BiCaO3 (P21/c) | HSE06 with spin–orbit coupling | σ/τ (undoped, 900 K): 0.0013 ×10¹⁸ per Ω m s
CFN (Imm2) | HSE06+D3 | electron effective mass: 0.77 m_e
titanium(III) oxide (C2/c) | r2SCAN+U | calculated smallest valence-to-conduction band separation at the same k-point: 0.88 eV
Hf3S8V (R-3m) | r2SCAN+D3(BJ) (remark: doubtful) | average DOS within approximately ±0.4 eV of the Fermi level: 0.266 states/eV per atom | largest local spin magnetic moment μ_spin: 1.145 μ_B
Dy2Ni12As7 (P-6) | r2SCAN meta-GGA | N_5d(EF) of Dy in states/(eV·Dy atom): 0.47 | N_3d(EF) of Ni in states/(eV·Ni atom): 0.60 | N_4s(EF) of As in states/(eV·As atom): 0.023 | N_4p(EF) of As in states/(eV·As atom): 0.29
F7PuZr (P21) | r2SCAN+U | principal EFG component Vzz at the Zr site: 1.44 ×10²¹ V/m² | asymmetry parameter of the electric field gradient at Zr: 0.78 | absolute value of eQV_zz/h at the zirconium nucleus: 6.12 MHz | highest NQR transition frequency for Zr: 1.68 MHz
C13H10Cl2N2PtS (P-1) | r2SCAN+rVV10 | principal EFG component Vzz at the S site: -20.5 ×10²¹ V/m² | asymmetry parameter of the electric field gradient at S: 0.66 | absolute value of eQV_zz/h at the sulfur nucleus: 34.4 MHz | highest NQR transition frequency for S: 18.4 MHz
Ba4Bi2O (I4mm) | r2SCAN+rVV10 and r2SCAN (remark: signs depend on the cell's orientation) | piezoelectric coefficient d15: 7.1 pC/N | piezoelectric coefficient d31: -4.1 pC/N | piezoelectric coefficient d33: 17.3 pC/N
Br2Mg3O6Te2 (C2/m) | r2SCAN+rVV10 shifted to the HSE06 gap | direct absorption onset at α = 1 μm⁻¹: 4.69 eV | calculated energy difference ΔE (absorption onset minus band gap): 0.22 eV | direct absorption onset at α = 10 μm⁻¹: 4.88 eV | 589 nm absorption coefficient due to k-conserving transitions: 0.00 per μm | ideal solar cell efficiency for a 0.5 μm thick absorber with direct absorption only: 0.0 %
AuIn2LaO6 (P-1) | MACE-MPA-0 (machine-learned potential) | minimum optical phonon frequency ω_min at the Γ point (imaginary modes negative): 86.10 cm^-1
Cl2CoH2MgO2 (P3m1) | HSE06 hybrid DFT | calculated smallest valence-to-conduction band separation at the same k-point: 4.79 eV
C2H12ClNNa2O8P2 (P21/m) | r2SCAN+rVV10 (remark: without LO-TO splitting) | maximum zone-center phonon frequency (no LO-TO splitting): 3690 cm^-1
Re14RuOs (P-6m2) | r2SCAN meta-GGA | volume: 14.6 Å³/atom
Ag2AlSr2 (Immm) | MACE-MPA-0 (machine-learned potential) | minimum optical phonon frequency ω_min at the Γ point (imaginary modes negative): 71.92 cm^-1
trechmannite (AgAsS2), (10-11)-oriented surface | r2SCAN+rVV10 | VBM depth below vacuum: 5.28 eV
CaIr4Si2 (P42/mnm), (001) surface, 9.6 Å film | WC | average DOS within approximately ±0.2 eV of the Fermi level: 0.765 states/eV per atom
Co4Rh (I4/m), under an applied pressure of 16 GPa | r2SCAN meta-GGA | average DOS within approximately ±0.2 eV of the Fermi level: 0.840 states/eV per atom | spin polarization P close to the Fermi level: -68.17 % | largest local spin magnetic moment μ_spin: 1.916 μ_B
cubic perovskite BaRuO3 (Pm-3m), 99Ru Mössbauer spectrum | r2SCAN meta-GGA | δIS (Ru, rel. to Ru metal): -0.40 mm/s | quadrupole coupling eQV_zz at the Ru site: 0.00 mm/s
SSc2Te2 (Cm), 2D sheet, layer number N = 1 | DFT-LDA | cleavage energy Ecl: 0.22 J/m2
CoNiSi2Sr (I-4m2) | r2SCAN meta-GGA | principal EFG component Vzz at the Si site: 3.82 ×10²¹ V/m² | asymmetry parameter of the electric field gradient at Si: 0.18
AgAs2Se2Tl3 (P-4m2) | r2SCAN meta-GGA (remark: doubtful: two programs disagree under PBEsol) | lattice thermal conductivity (κxx + κyy + κzz)/3 at 300 K: 2.005 W m⁻¹ K⁻¹ | κL (⊥ c, 300 K): 2.222 W m⁻¹ K⁻¹ | lattice thermal conductivity parallel to c (300 K): 1.570 W m⁻¹ K⁻¹ | average lattice thermal conductivity of the isotopically pure crystal at 300 K: 2.009 W m⁻¹ K⁻¹
Ba2H2O2ClI (P3m1), Se substituting for Cl, 1 in 4 | r2SCAN meta-GGA | total spin magnetic moment of the cell: 0.990 μ_B | largest local spin magnetic moment μ_spin: 0.466 μ_B
indium antimonide-I, point defect C_Sb, at the allowed chemical potentials that minimize its formation energy | r2SCAN+rVV10 with HSE06 band edges | formation energy E_f of the defect with charge 0 for a Fermi level at the top of the valence band: 3.02 eV | formation energy E_f of the defect with charge -1 for a Fermi level at the top of the valence band: 3.04 eV
Na3RuO4 (C2/m) | r2SCAN meta-GGA | phonon cut-off frequency ν_max: 716 cm^-1 | average phonon wavenumber: 325 cm^-1 | Debye temperature ΘD based on the mean phonon frequency ⟨ω⟩: 624 K | widest phononic band gap: 11 cm^-1 | ZPVE: 60.5 meV/atom | cV(298 K): 0.682 kJ/(kg K)